Computed values

Crystal & Symmetry & Method & Valence spin splitting [meV] & Valence spin splitting coefficient α [eV Å] & Conduction spin splitting [meV] & Conduction spin splitting coefficient α [eV Å] \\
\hline
PtS₂Cl₆ & P-1 & r2SCAN + spin-orbit coupling & 0.00 & 0.00 & 0.00 & 0.00 \\